DFT results

Ag3PSe4 (space group I-42m, tetragonal) was studied in r²SCAN+rVV10, where its hull distance equals 41 meV per atom, its E_coh per atom equals 3.09 eV atom⁻¹ and its density equals 5.64 g cm⁻³.

open-framework Si (Si24) (space group Cmcm) (at 300 K) was studied in r²SCAN, where its upper cut-off frequency enclosing 90% of the integrated spectral thermal conductivity κ(ω) for 100 nm grains equals 257 cm^-1.

Interstitial Li in HfO2 (space group Pca21) was studied in r²SCAN with HSE06 band edges (remark: further charges may be stable), where its no-phonon line energy for hole trapping by the defect in charge state 0 equals 5.19 eV, its relaxation energy E_rel (hole capture, initial charge 0) equals 1.15 eV, its average phonon energy ⟨ħω⟩ for hole trapping at a defect of charge 0 equals 56 meV, its Huang–Rhys factor (lower bound) for hole capture in the 0 charge state equals 20.3, its classical barrier for nonradiative hole capture in charge state 0 equals 3.58 eV and its emission maximum assuming radiative hole capture by a center of charge 0 equals 4.05 eV.

Within r²SCAN+rVV10, Ba2NbAs3 (space group Pnma) is found to have a density of 5.26 g cm⁻³, an E_compound − E_competing phases of 27 meV per atom and an E_coh per atom of 4.52 eV atom⁻¹.

tetragonal SnO2(110) grown on tetragonal LuVO4(100) was studied in r²SCAN+rVV10 with HSE06 band edges, where its band offset VBM(SnO2) − VBM(LuVO4) equals 0.311 eV and its band offset CBM(SnO2) − CBM(LuVO4) equals -1.26 eV.

V2SiO4 (space group Fd-3m, cubic) was studied in HSE, where its computed minimum direct energy gap equals 3.07 eV, its density equals 4.65 g cm⁻³ and its E_compound − E_competing phases equals -49 meV per atom.

CSe2 (space group P42/mnm) (at 2 GPa) was studied in LDA (remark: doubtful), where its mh* (harmonic average over directions) equals 0.621 mₑ.

Ca3SnTe4 (space group R-3m, rhombohedral) was studied in r²SCAN, where its V/N equals 32.7 Å3/atom.

Within r²SCAN, MgNb2S4 (space group Pnnm) is found to have a hull distance of 0.0 meV per atom, an E_coh per atom of 5.22 eV atom⁻¹ and a density of 4.44 g cm⁻³.

Pt7Ni (space group Fm-3m, cubic) was studied in optB86b-vdW (remark: doubtful: it includes the strain energy of another functional's geometry), where its ΔHf equals -0.02 eV atom⁻¹.

V2P5O16 (space group P2/c, monoclinic) was studied in r²SCAN+U, where its C44 equals 29.4 GPa, its C55 equals 40.6 GPa, its C66 equals 30.5 GPa, its C15 equals -1.8 GPa, its C25 equals -7.8 GPa and its C35 equals 3.1 GPa.

Li2ClF (space group P4/nmm, tetragonal) was studied in r²SCAN, where its electronic band gap at the r2SCAN level without SOC equals 7.39 eV.